DFT results

| formula | space group | theory | result |
|---|---|---|---|
| palmierite-type Ba3P2O8 | - | MACE-MPA-0 (machine-learned potential) | unit cell volume (hexagonal axes) 593.9 Å³; number of formula units Z 3 |
| Sc2PSbO8 | Cmmm | SevenNet-0 (machine-learned potential) | unit cell volume (Z = 2) 262.0 Å³ |
| CaPtH6 | R-3m, #166 | DFT-r2SCAN | unit cell volume (hexagonal axes) 223.2 Å³; number of atoms in the cell 24 |
| Ta2NbVO8 | C222 | SevenNet-0 (machine-learned potential) | unit cell volume (24 atoms) 319.0 Å³; volume per atom 13.29 Å³ |